Simulation summary

r2SCAN, for its lowest face gives ilmenite-type zinc metagermanate a surface formation energy per unit area of 0.62 J/m² and a surface ionization energy of 6.73 eV.